First-principles data

| Compound | Space group | Case | Functional | Remark | Result |
|---|---|---|---|---|---|
| Sr4V3O10 | Immm | - | r2SCAN+U | In frozen waves, with the same functional and other k-points, the mode nearest to the one at 581 cm⁻¹ lies at 606, so that frequency is doubtful | wavenumber shift per unit pressure of the highest-lying mode 3.6 cm-1/GPa; Grüneisen parameter of the highest-frequency mode 0.90; min. Grüneisen γ (modes ≥ 50 cm-1) 0.67; bulk modulus 156 GPa |
| amorphous Se₀.₅₃Ge₀.₃₈In₀.₀₉ | - | - | r2SCAN+rVV10 | a learned potential made the glass | average BEC of Ge 2.21 e; average BEC of In 3.34 e; average BEC of Se -2.17 e |
| Zr₂CrS₄ | C2/m | - | r2SCAN meta-GGA | - | cell volume per atom 19.3 Å3/atom |
| In₂ScCu₆Lu₃O₁₂ | C2/m | - | r2SCAN+U | - | compression modulus 136 GPa |
| CuGaSnSe4 | I-4 | at 300 K | r2SCAN+rVV10 | - | size of cubic forces relative to harmonic forces in per cent for classical thermal motion 20; percent of heat-carrying phonon scattering due to four-phonon processes 10; off-diagonal contribution to lattice thermal conductivity in percent 1 |
| InCuSiTe₄ | I4̄ | - | Boltzmann equation in r2SCAN+rVV10 | - | lattice thermal conductivity anisotropy ratio κ_max/κ_min at 300 K (BTE, r2SCAN) 1.41; κ_lat along the lowest-conductivity axis (T = 300 K, BTE, r²SCAN) 3.73 W/mK; average frequency-normalised phonon broadening at 300 K from r2SCAN including dispersion interactions 1.2 %; average lattice thermal conductivity at 300 K from the Boltzmann transport equation with r2SCAN 4.24 W/mK |
| In₄CaSb₂ | C2/m | - | r2SCAN meta-GGA | - | cell volume per atom 27.4 Å3/atom |
| In₂AgAsS₂ | I4̄m2 | hydrogen in an interstitial position, under the most favorable growth conditions for the defect | r2SCAN+rVV10 with HSE06 band edges | - | charge-state +1 formation energy (EF at the VB maximum) 0.52 eV; charge-state 0 formation energy (EF at the VB maximum) 1.30 eV; charge-state -1 formation energy (EF at the VB maximum) 2.81 eV |